Calculated properties

alpha-ThSi2-type lanthanum disilicide by BLYP => unit cell volume 279.6 Å³, number of atoms in the cell 12
HfPdAgGa [F-43m] by r2SCAN => cell volume 269.0 Å³, number of atoms in the cell 16